tetragonal Sr4BiNTe (space group I4mm, No. 107) was studied in r2SCAN+rVV10, where its unit-cell volume equals 439.3 Å³ and its number of atoms in the cell equals 14.
Within r2SCAN+rVV10, monoclinic Tl3WO3F3 (space group P2_1, No. 4) is found to have a cell volume (20 atoms) of 355.2 Å³.
Within DFT (r2SCAN), Ti3N (space group R-3c) is found to have a conventional cell volume (hexagonal axes, 24 atoms) of 330.3 Å³.
rhombohedral Ba2IrAl2 (space group R-3m, No. 166) was studied in DFT (r2SCAN), where its unit cell volume (hexagonal axes, 15 atoms) equals 479.5 Å³ and its volume per atom equals 31.97 Å³.
monoclinic Sr2MnBiO6 (space group C2/m, No. 12) was studied in DFT-PBEsol, where its unit cell volume (Z = 2) equals 261.0 Å³ and its volume per atom equals 13.05 Å³.
Within r2SCAN+SOC, tetragonal LaIr2SiAs (space group I4mm, No. 107) is found to have a cell volume (10 atoms) of 180.1 Å³ and a volume per atom of 18.01 Å³.
Within DFT (r2SCAN), hexagonal Sc2NS (space group P6_3/mmc, No. 194) is found to have a cell volume of 114.8 Å³ and a number of formula units Z of 2.
triclinic In4Ga (space group P-1, No. 2) was studied in DFT-PBEsol, where its cell volume equals 241.3 Å³ and its number of formula units Z equals 2.
tetragonal TiW4Ru5 (space group P4/mmm, No. 123) was studied in vdW-DF2, where its unit cell volume equals 159.4 Å³ and its number of atoms in the cell equals 10.
Within DFT (r2SCAN), tetragonal AgCuZnSnTe4 (space group I-4, No. 82) is found to have a cell volume (16 atoms) of 485.8 Å³ and a volume per atom of 30.36 Å³.
Within DFT (r2SCAN), monoclinic Fe4NiIr5 (space group C2/m, No. 12) is found to have a conventional cell volume of 263.8 Å³ and a number of formula units Z of 2.
Au2Cu (space group P-3m1) was studied in SevenNet-0 (machine-learned potential), where its unit cell volume equals 49.08 Å³, its number of formula units Z equals 1 and its volume per atom equals 16.36 Å³.
tetragonal HfSiTe (space group P4/nmm, No. 129) was studied in PBE+D3(BJ), where its volume of the unit cell (6 atoms) equals 124.3 Å³ and its volume per atom equals 20.72 Å³.
hexagonal Np2Co3Si (space group P6_3/mmc, No. 194) was studied in DFT (r2SCAN), where its cell volume V (12 atoms) equals 171.2 Å³.
Within DFT (r2SCAN), trigonal TaWC (space group P3m1, No. 156) is found to have a volume of the unit cell of 39.27 Å³ and a number of atoms in the cell of 3.
orthorhombic ordered PtSi0.25Ge0.75 (space group Pmm2, No. 25) was studied in DFT (LDA), where its unit cell volume (8 atoms) equals 155.4 Å³.
Within DFT (r2SCAN), cubic KEuMnH6 (space group F-43m, No. 216) is found to have a unit cell volume (Z = 4) of 432.4 Å³ and a volume per atom of 12.01 Å³.
monoclinic ScBi4SbTe9 (space group Cm, No. 8) was studied in SevenNet-l3i5+D3(BJ) (machine-learned potential), where its volume of the unit cell equals 975.4 Å³ and its number of atoms in the cell equals 30.
Within r2SCAN+rVV10, Pb3Sn2SSe4 (space group I4/mmm) is found to have a unit cell volume (20 atoms) of 550.4 Å³.
Within vdW-DF2, monoclinic SrCrO4 is found to have a volume of the conventional unit cell of 367.9 Å³ and a number of formula units Z of 4.
Within DFT (r2SCAN), rhombohedral CoTiO3 (space group R-3, No. 148) is found to have a unit cell volume (hexagonal axes) of 306.6 Å³ and a number of formula units Z of 6.
hexagonal LaFe3Si2 (space group P6_3/mmc, No. 194) was studied in DFT (r2SCAN), where its cell volume V equals 196.1 Å³ and its number of formula units Z equals 2.
Within r2SCAN+rVV10, CaAl2Se2S2 (space group R-3m) is found to have a unit cell volume (hexagonal axes, 21 atoms) of 509.0 Å³.
Within DFT (r2SCAN), monoclinic In2Ga6As5N3 (space group Pm, No. 6) is found to have a unit cell volume of 302.9 Å³ and a number of formula units Z of 1.